First-principles data

GGA-PBE run on HfV2 [P63/mmc] finished: enthalpy of formation = 0.01 eV per atom
GGA-PBE run on C2MoV [R3m] (remark: doubtful: it includes the strain energy of another functional's geometry) finished: enthalpy of formation = 0.23 eV per atom